| Formula | Symmetry | Theory | Remark | Reflectance (589 nm) [%] | Optical constant k at λ = 589 nm |
|---|---|---|---|---|---|
| tetragonal WO3 | P4/ncc | r²SCAN | doubtful | 25.40 | 0.144 |